Simulation summary

crystal & space group & method & result \\
\hline
ZrLiCsF$_{6}$ & P312, #149 & r2SCAN meta-GGA & unit-cell volume (Z = 1) 166.2 Å³ \\
Pt$_{5}$VMg$_{2}$B$_{2}$ & P4/mbm, #127 & DFT (PBE) & unit cell volume 280.6 Å³; number of atoms in the cell 20; volume per atom 14.03 Å³ \\
Mg2BeHgTe4 & P-42m & SCAN+rVV10 & cell volume V 242.8 Å³; number of atoms in the cell 8 \\
ZnMoN2 & P63mc & SCAN & unit cell volume 83.86 Å³; number of atoms in the cell 8 \\
WS$_{3}$ & P4/ncc, #130 & PBE+D3(BJ) & volume of the conventional unit cell (Z = 4) 374.3 Å³ \\
LiCo4Mn5Si10N20 & I-4 & r2SCAN meta-GGA & volume of the conventional unit cell (Z = 2) 819.2 Å³ \\
TiSnO$_{4}$ & P-3m1, #164 & rigid-ion Morse (force field) & volume of the conventional unit cell (Z = 4) 624.2 Å³ \\
HfTiGe2 & Pmmn & DFT (PBE) & unit cell volume (8 atoms) 141.0 Å³ \\
AlGa$_{3}$N$_{2}$As$_{2}$ & Cmm2, #35 & HSE06 hybrid DFT & cell volume 260.2 Å³; number of formula units Z 2 \\
Au$_{2}$IrMg$_{3}$ & P4/mmm, #123 & rMS-RPBEl & volume of the unit cell 100.1 Å³; number of atoms in the cell 6 \\
Nb$_{3}$Ta$_{2}$C$_{5}$ & R-3m, #166 & DFT (PBE) & conventional cell volume (hexagonal axes, 30 atoms) 337.2 Å³ \\
NbTaZn$_{4}$O$_{9}$ & P3c1, #158 & DFT (PBEsol) & unit-cell volume 327.2 Å³; number of formula units Z 2; volume per atom 10.91 Å³ \\
NpTlCsSe$_{3}$ & P2$_{1}$/m, #11 & r²SCAN+rVV10 & unit cell volume 396.4 Å³; number of atoms in the cell 12 \\
C$_{9}$Si & R3m, #160 & r2SCAN meta-GGA & unit cell volume (hexagonal axes, Z = 3) 196.8 Å³ \\
Pt$_{2}$MoW & Pmm2, #25 & MACE-MPA-0 (machine-learned potential) & volume of the unit cell 61.17 Å³; number of atoms in the cell 4; volume per atom 15.29 Å³ \\
AlFeTi$_{2}$O$_{6}$ & Pmm2, #25 & rev-vdW-DF2 & unit cell volume 111.8 Å³; number of atoms in the cell 10 \\